formula & theory & remark & ideal work of separation (unrelaxed) [J/m^2] & vertical separation d$_z$ at the interface [Å] & contact work function [eV] \\
\hline
1L SnS$_2$ contacted by AuAl$_2$ (111) & r²SCAN+rVV10 & the sheet didn't stay whole & 2.584 & 1.618 & 4.565 \\